Calculated properties

Sn3Bi (space group P4/mmm) by r2SCAN+rVV10 → reflectivity for light of wavelength 450 nm 92 %, reflectivity for light of wavelength 550 nm 92 %, reflectivity for light of wavelength 633 nm 92 %, reflectivity for light of wavelength 650 nm 92 %
CaCu$_{4}$Ag (space group F-43m) by r2SCAN → reflectivity for light of wavelength 450 nm 59 %, reflectivity for light of wavelength 550 nm 58 %, reflectivity for light of wavelength 633 nm 61 %, reflectivity for light of wavelength 650 nm 63 %
Ti$_{4}$Ru$_{5}$Al (space group P4/mmm) by r2SCAN → reflectivity for light of wavelength 450 nm 61 %, reflectivity for light of wavelength 550 nm 58 %, reflectivity for light of wavelength 633 nm 56 %, reflectivity for light of wavelength 650 nm 56 %
CaLaNi$_{4}$Sn$_{2}$ (space group P-6m2) by r2SCAN → reflectivity for light of wavelength 450 nm 43 %, reflectivity for light of wavelength 550 nm 47 %, reflectivity for light of wavelength 633 nm 48 %, reflectivity for light of wavelength 650 nm 49 %